C2H10BGa (P212121, orthorhombic) was studied in r2SCAN+rVV10, where its mean Bader basin volume (Ga) equals 13.2 Å³, its mean Bader basin volume (B) equals 3.7 Å³, its mean Bader basin volume (C) equals 13.6 Å³ and its mean Bader basin volume (H) equals 7.9 Å³.